First-principles data

compound & symmetry & theory & unit cell volume (12 atoms) [Å³] \\
\hline
tetragonal Co$_2$Ni$_9$As (cobalt nickel arsenide) & #123 & r²SCAN & 130.2 \\